{"compound": "orthorhombic Si₂ON₂", "space_group": "Cmc2₁", "system": "W substituting for Si", "method": "r2SCAN with HSE06 band edges", "spectral width of the emission at T = 300 K (e⁻ capture, initial q = +1) [eV]": 0.75}